Calculated properties

Within GGA-PBEsol, Ti2NiPd (space group P4mm) is found to have a formation energy of -0.42 eV per atom.

Au2SiS3 (space group Cc) was studied in optB88-vdW, where its formation energy equals -0.33 eV per atom.